DFT results

DFT-LDA run on In2SeS, sheet, two layers, parallel, S over a hollow finished: interlayer binding energy of the bilayer = 0.162 J/m2
r2SCAN+rVV10 run on Sb₂S₂Te, 2D slab, two layers, turned 180°, S over S finished: interlayer binding energy of the bilayer = 0.154 J/m2